{"compound": "Co₂U₅Ge₂N₈", "space_group": "I4/mmm", "method": "GGA-PBE", "total magnetic moment [μB/formula unit]": 2.82}